Simulation summary

crystal; space group; method; width of the transparency window above the lowest plasmon [eV]; width of the photon-energy interval showing hyperbolic behaviour [eV]; metric chroma (C*); CIELAB lightness; b* color value (+ yellow, − blue); lowest plasma energy Ep over electric-field directions [eV]
CuSeS; No. 198; r²SCAN; 0.00; 0.00; 22; 55; -19; 3.96